We ran r2SCAN+rVV10 on fcc silver(111) on an orthorhombic silver thioarsenate (010) substrate and found that its shortest film–substrate distance is 2.47 Å and its dipole-induced potential shift at the interface is -0.605 eV. We ran r2SCAN+rVV10 on monoclinic Ta₂Se₃(101̄) on a tetragonal Ca₄As₂O(001) substrate and found that its shortest film–substrate distance is 2.95 Å and its dipole-induced potential shift at the interface is 1.03 eV. When rhombohedral bismuth(011̄2) on a rock-salt sodium iodide (110) substrate is calculated with r2SCAN+rVV10, the shortest film–substrate distance is 3.52 Å and the dipole-induced potential shift at the interface is 0.145 eV. We ran r2SCAN+rVV10 on tetragonal PdHg(110) on an orthorhombic antimony selenide (100) substrate and found that its shortest film–substrate distance is 2.46 Å and its dipole-induced potential shift at the interface is 0.05 eV. We ran r2SCAN+rVV10 on tetragonal Hf₅Te₄(100) on an orthorhombic tantalum(V) nitride (001) substrate and found that its shortest film–substrate distance is 2.10 Å and its dipole-induced potential shift at the interface is -0.11 eV. We ran r2SCAN+rVV10 on Fm-3m Au(100) on I4/mcm Ba3TiS5(001) and found that its shortest film–substrate distance is 2.38 Å and its dipole-induced potential shift at the interface is 1.52 eV. We ran r2SCAN+rVV10 on chalcopyrite magnesium germanium phosphide (001) on a cubic germanium(100) substrate and found that its shortest film–substrate distance is 2.37 Å. When hexagonal hafnium(0001) on a Ruddlesden-Popper Ca₃Ti₂O₇(100) substrate is calculated with r2SCAN+rVV10, the shortest film–substrate distance is 2.02 Å and the dipole-induced potential shift at the interface is 3.07 eV. When cubic HfRu(110) on a tetragonal BST50(100) [perovskite (110)] substrate is calculated with r2SCAN+rVV10, the shortest film–substrate distance is 1.98 Å and the dipole-induced potential shift at the interface is 0.652 eV. When fcc cobalt(100) on a tetragonal zinc diphosphide (001) substrate is calculated with r2SCAN+rVV10, the shortest film–substrate distance is 2.23 Å and the dipole-induced potential shift at the interface is 0.31 eV. When Fm-3m Co2MnSn(111) on P-3m1 BaMg2P2(0001) is calculated with r2SCAN+rVV10, the shortest film–substrate distance is 2.44 Å and the dipole-induced potential shift at the interface is 1.31 eV. We ran r2SCAN+rVV10 on Pm-3m LaPb3(111) on P-3m1 BaMg2As2(0001) and found that its shortest film–substrate distance is 3.02 Å and its dipole-induced potential shift at the interface is 0.41 eV. We ran r2SCAN+rVV10 on rhombohedral lanthanum aluminate (011̄2) on an orthorhombic Bi₂GeO₅(100) substrate and found that its shortest film–substrate distance is 2.12 Å. When tetragonal PZT 50/50 (100) [perovskite (110)] on an orthorhombic silver sulfate (011) substrate is calculated with r2SCAN+rVV10, the shortest film–substrate distance is 2.15 Å. We ran r2SCAN+rVV10 on cubic niobium-germanium(100) on an orthorhombic Sr₂Sn(100) substrate and found that its shortest film–substrate distance is 2.91 Å and its dipole-induced potential shift at the interface is 1.93 eV. We ran r2SCAN+rVV10 on titanium disilicide (111) [Fddd] on a cubic strontium oxide (100) substrate and found that its shortest film–substrate distance is 1.73 Å and its dipole-induced potential shift at the interface is 3.04 eV.